NaLiS [P4_2/mmc, #131] by optB86b-vdW -> unit cell volume (Z = 2) 118.2 Å³, volume per atom 19.71 Å³
MoPtZn [P4mm, #99] by DFT-r2SCAN -> volume of the conventional unit cell 88.44 Å³, number of atoms in the cell 6
Y5Zn [P4/mmm, #123] by DFT (LDA) -> cell volume V (6 atoms) 160.4 Å³
Tl2InBi3 [P4/mmm, #123] by DFT-r2SCAN -> unit cell volume 189.0 Å³, number of formula units Z 1
NaLaHgF6 [P3] by DFT-r2SCAN -> unit cell volume 121.2 Å³, number of atoms in the cell 9, volume per atom 13.47 Å³
Y2IrAuAl4 [Amm2, #38] by DFT-r2SCAN -> unit cell volume 307.4 Å³, number of formula units Z 2
MgF2 [Pbcn, #60] by DFT-HSE06 -> conventional cell volume 130.0 Å³, number of formula units Z 4
SrIr2SiGe [I4mm, #107] by TM -> unit cell volume (10 atoms) 179.4 Å³, volume per atom 17.94 Å³
W4Ru2CoCu [Amm2] by DFT-r2SCAN -> volume of the conventional unit cell 226.0 Å³, number of atoms in the cell 16
Li3Mg2PuO6 [C2/m, #12] by DFT-r2SCAN -> volume of the unit cell (24 atoms) 244.1 Å³
Sc4PdAg3 [P4/mmm] by DFT-PBEsol -> unit-cell volume 150.8 Å³, number of formula units Z 1
Cd4Zn2Se2Te3S [P1, #1] by DFT-PBEsol -> unit-cell volume 338.0 Å³, number of formula units Z 1
KYTe2 [R-3m, #166] by DFT-r2SCAN -> cell volume V (hexagonal axes) 428.5 Å³, number of atoms in the cell 12
CaZnAsI [Pmm2] by DFT-PBEsol -> volume of the conventional unit cell 135.6 Å³, number of formula units Z 1, volume per atom 33.90 Å³
ScYN2 [R-3m, #166] by SCAN -> unit-cell volume (hexagonal axes) 311.8 Å³, number of formula units Z 6, volume per atom 12.99 Å³
YScO2(O2) [P-1] by DFT-r2SCAN -> volume of the unit cell (12 atoms) 139.9 Å³
spinel CdAl2O4 [Fd-3m] by MACE-MPA-0+D3(BJ) (machine-learned potential) -> unit-cell volume 592.1 Å³, number of formula units Z 8
Rh [Fm-3m] by GFN1-xTB (tight binding) -> unit cell volume (4 atoms) 56.89 Å³, volume per atom 14.22 Å³
Hf3TiGe7TcF32 [Cm, #8] by r2SCAN+rVV10 -> volume of the unit cell (Z = 2) 1315 Å³
lacunar spinel GaTa4Se8 by DFT-r2SCAN -> unit cell volume (52 atoms) 1138 Å³
K4Nb9O16 [Fmm2, #42] by DFT-r2SCAN -> unit cell volume 1583 Å³, number of formula units Z 4
Ti6PdSn [Pm-3] by mBEEF -> volume of the conventional unit cell (8 atoms) 133.5 Å³, volume per atom 16.68 Å³
scheelite-type PbWO4 [I41/a] by DFT-HSE06 -> volume of the unit cell 366.5 Å³, number of atoms in the cell 24
Be3ZnCd2Se3Te3 [P31m, #157] by MACE-MPA-0 (machine-learned potential) -> unit cell volume (Z = 1) 302.7 Å³